Calculated properties

[GGA-PBE] GeTi3O8 (C2/m): conventional cell volume (24 atoms) = 251.1 Å³
[vdW-DF-cx] hexagonal VPt3 (P6_3/mmc, #194): cell volume = 116.3 Å³, number of atoms in the cell = 8
[r2SCAN meta-GGA] cubic tungsten (W) (Im-3m, #229): conventional cell volume (2 atoms) = 31.82 Å³
[r2SCAN meta-GGA] hexagonal Zr2W3N5 (P-6m2, #187): volume of the unit cell (10 atoms) = 109.6 Å³
[PET-MAD-S 1.6 (machine-learned potential)] monoclinic ordered Cd0.2Hg0.8Se0.3S0.1Te0.6 (Pm, #6): cell volume V (20 atoms) = 654.3 Å³, volume per atom = 32.71 Å³
[r2SCAN meta-GGA] monoclinic Ca3FeO4 (Cm, #8): volume of the conventional unit cell (Z = 8) = 815.4 Å³
[r2SCAN meta-GGA] orthorhombic Nb12IrAu3 (Pmmm, #47): unit cell volume = 281.3 Å³, number of formula units Z = 1
[r2SCAN meta-GGA] TaW (Pm-3m): unit cell volume = 33.77 Å³, number of formula units Z = 1
[rVV10] orthorhombic LuFeO3: conventional cell volume = 225.4 Å³, number of atoms in the cell = 20, volume per atom = 11.27 Å³
[r2SCAN meta-GGA] monoclinic FeRuP8 (C2, #5): volume of the conventional unit cell (20 atoms) = 305.2 Å³
[r2SCAN meta-GGA] orthorhombic Hf3B3C (Cmcm, #63): unit cell volume = 323.7 Å³, number of formula units Z = 4
[GGA-PBEsol] ScPd2 (P6222): unit cell volume (Z = 3) = 145.3 Å³, volume per atom = 16.14 Å³
[GGA-PBEsol] tetragonal WTiC (I-4m2, #119): conventional cell volume = 151.6 Å³, number of formula units Z = 4
[r2SCAN+rVV10] tetragonal Co2SeI2 (I-4m2, #119): unit cell volume = 286.6 Å³, number of formula units Z = 2, volume per atom = 28.66 Å³
[GGA-PBEsol] tetragonal Cs2NiO2 (I4/mmm, #139): cell volume V (Z = 2) = 253.8 Å³, volume per atom = 25.38 Å³
[MACE-MPA-0 (machine-learned potential)] monoclinic Ca2MgTl4Al2 (C2/m, #12): unit cell volume = 474.3 Å³, number of atoms in the cell = 18
[r2SCAN meta-GGA] hexagonal dihafnium sulfide (Hf2S) (P6_3/mmc, #194): volume of the unit cell (6 atoms) = 116.3 Å³, volume per atom = 19.38 Å³
[MACE-MPA-0 (machine-learned potential)] CrNb4 (I4/m): conventional cell volume (10 atoms) = 168.1 Å³
[GGA-PBEsol] rhombohedral GaAlPSb (R3m, #160): conventional cell volume (hexagonal axes) = 293.8 Å³, number of formula units Z = 3
[rev-vdW-DF2] trigonal SnSi4C3Ge2 (P3m1, #156): unit-cell volume = 149.2 Å³, number of atoms in the cell = 10
[vdW-DF3-opt2] rhombohedral SnP2S6 (R3, #146): unit cell volume (hexagonal axes) = 601.6 Å³, number of atoms in the cell = 27
[HSE06 hybrid DFT] monoclinic Sn2PbSi (C2/m, #12): unit cell volume = 514.3 Å³, number of formula units Z = 4, volume per atom = 32.14 Å³
[rMS-RPBEl] C15 PuPt2: unit cell volume = 438.7 Å³, number of formula units Z = 8
[r2SCAN meta-GGA] monoclinic Eu(OH)I (C2/m, #12): volume of the conventional unit cell (16 atoms) = 369.8 Å³, volume per atom = 23.11 Å³
[GGA-PBEsol] cubic MnIrCo4 (F-43m, #216): cell volume V = 279.6 Å³, number of formula units Z = 4
[PET-OMat-S (machine-learned potential)] tetragonal Co2FeAl (P4/mmm, #123): unit cell volume = 46.20 Å³, number of atoms in the cell = 4
[r2SCAN+D3(BJ)-ATM] monoclinic Mg2BeO3 (Cc, #9): unit cell volume = 236.8 Å³, number of formula units Z = 4
[PET-OMat-S (machine-learned potential)] cubic perovskite CsHgF3: cell volume V (Z = 1) = 102.1 Å³, volume per atom = 20.41 Å³
[PET-OMat-S (machine-learned potential)] tetragonal Mo5Ni4 (I4/mmm, #139): cell volume V = 242.4 Å³, number of atoms in the cell = 18, volume per atom = 13.47 Å³
[MACE-MPA-0 (machine-learned potential)] β-mercury sulfide: cell volume V = 217.1 Å³, number of atoms in the cell = 8, volume per atom = 27.14 Å³
[GFN1-xTB (tight binding)] In6P3As2Sb (P-4m2): unit cell volume (Z = 1) = 338.1 Å³
[GGA-PBE] monoclinic Cs2TiSe3 (C2/m, #12): volume of the conventional unit cell (Z = 4) = 980.4 Å³, volume per atom = 40.85 Å³